Within r²SCAN, SnCuTi4N2 [P-6m2] is found to have a plasma frequency of 2.83 eV, a rms Fermi velocity of 3.45 ×10⁵ m/s, a resistivity times mean free path of 22.1 ×10⁻¹⁶ Ω m², a lowest plasma frequency of 1.54 eV, a highest plasma frequency of 3.29 eV and a resistivity times mean free path along best axis of 16.9 ×10⁻¹⁶ Ω m².

Within r²SCAN, Au4CuMg2Ca [R-3m] is found to have a plasma frequency of 5.32 eV, a rms Fermi velocity of 8.39 ×10⁵ m/s, a resistivity times mean free path of 15.5 ×10⁻¹⁶ Ω m², a lowest plasma frequency of 3.72 eV, a highest plasma frequency of 5.96 eV and a resistivity times mean free path along best axis of 12.7 ×10⁻¹⁶ Ω m².

MnPd2 [Pnma] was studied in r²SCAN, where its plasma frequency equals 3.76 eV, its rms Fermi velocity equals 6.45 ×10⁵ m/s, its resistivity times mean free path equals 23.6 ×10⁻¹⁶ Ω m², its lowest plasma frequency equals 3.17 eV, its highest plasma frequency equals 4.49 eV and its resistivity times mean free path along best axis equals 16.5 ×10⁻¹⁶ Ω m².

Within r²SCAN, Au2Nb2Ta3 [P-1] is found to have a plasma frequency of 4.09 eV, a rms Fermi velocity of 3.83 ×10⁵ m/s, a resistivity times mean free path of 12.3 ×10⁻¹⁶ Ω m², a lowest plasma frequency of 3.53 eV, a highest plasma frequency of 4.88 eV and a resistivity times mean free path along best axis of 9.14 ×10⁻¹⁶ Ω m².